DFT results

[r²SCAN] Ca2MnSi2 (C2/m): average Bader volume per Ca atom = 14.6 Å^3, average Bader volume per Mn atom = 17.4 Å^3, average Bader volume per Si atom = 30.7 Å^3
[r2SCAN+U+rVV10] NiRe2O8 (C2/m): Re quadrupolar coupling constant C_Q (absolute value) = 370 MHz, highest-frequency Re NQR line = 98.0 MHz
[r²SCAN] ordered AlAs0.75Sb0.25 (Cm), substitutional silicon impurity at the arsenic site (site 3 of 4), 1 out of 12: unit-cell parameter a = 13.53 Å, cell parameter along the b axis = 8.119 Å, lattice parameter c = 9.823 Å, average nearest-neighbor distance at the 4-coordinate dopant site = 2.472 Å, per-atom volume change ΔV/V_0 = 0.051 %
[r²SCAN] PbZn(SO4)2 (R-3): average Pb Bader charge = 1.59 e, average Zn Bader charge = 1.51 e, average S Bader charge = 4.06 e, average O Bader charge = -1.40 e
[HSE06] KGaCr2O8 (C2/m): calculated energy gap = 3.74 eV
[r²SCAN] Sc2Se2S (C2/m): hole polaron coupling constant (Froehlich alpha) = 1.08, binding energy E_pol of a hole polaron = 41 meV, polaron-renormalized hole effective mass = 0.59 m₀, mean energy of the longitudinal polar phonons = 37 meV
[r2SCAN+U] NiZrTeO6 (P-31c): root-mean-square displacement of Ni along one axis at 298 K = 0.082 Å, root-mean-square displacement of Zr along one axis at 298 K = 0.089 Å, root-mean-square displacement of Te along one axis at 298 K = 0.061 Å, root-mean-square displacement of O along one axis at 298 K = 0.079 Å
[HSE06] YTiTaO6 (P-31c): calculated minimum direct band gap = 5.12 eV, calculated band gap in the presence of spin-orbit coupling = 5.08 eV, calculated E_g^dir (with SOC) = 5.12 eV
[a dielectric-dependent hybrid + SOC] Sr0.5Ca0.5Zr0.5Ti0.5O3/CaZrO3 on Sr0.5Ca0.5Zr0.5Ti0.5O3(001): valence band offset ΔE_v (positive if lower in CaZrO3) = 0.252 eV, calculated band gap E_g of Sr0.5Ca0.5Zr0.5Ti0.5O3 = 4.692 eV, calculated band gap E_g of CaZrO3 = 6.200 eV
[r²SCAN] FeCoP (P4/nmm): average volume per atom = 11.2 Å³ per atom
[r²SCAN] BaY3Ru (P63/mmc): calculated energy gap = 0.00 eV
[r2SCAN shifted to the HSE06 gap] NaScSeS (R3m): calculated optical absorption onset relative to E_g = 0.88 eV, direct absorption edge (α = 10 μm⁻¹) = 3.31 eV, coefficient of direct absorption for 589 nm light = 0.00 per μm, ideal solar cell efficiency for a 0.5 μm thick absorber with direct absorption only = 1.8 %